Mg4Ir7As6 (space group Im-3m); r2SCAN; magnetic moment: 0.00 μB/formula unit
BaFe2LaO5 (space group Pmma); r2SCAN (remark: another spin order may be lower); magnetic moment: 0.61 μB/formula unit
CoIrRu (space group Imm2); PBE; net moment per formula unit: 0.80 μB
Al4Cs5F17 (space group P4/mmm); r2SCAN; total magnetic moment: 0.00 μB per formula unit
BaNiO3 (space group Pm-3m); r2SCAN (remark: doubtful; other calculations of this phase find no net moment); net moment: 1.40 μB/formula unit
Cu15TaNb4S20 (space group R3m); r2SCAN; net moment: 0.00 μB per formula unit
Ba2NbO6Zr (space group R3); r2SCAN; net magnetic moment: 0.00 μB/formula unit
β-SiZr; r2SCAN+rVV10; magnetic moment: 0.00 μB/formula unit
SmCo9Si4 (space group I4/mcm); r2SCAN (remark: 4f moments left out); magnetic moment per formula unit: 10.09 μB
Cu2O5Sc2 (space group Pna2_1); HSE06 (remark: the magnetic order is undecided); total spin moment: 0.00 μB/formula unit
Au2Cs2Pd (space group Cmcm); r2SCAN+rVV10; total magnetic moment: 0.00 μB per formula unit
BCrMn (space group C2/c); r2SCAN; magnetic moment: 0.00 μB/formula unit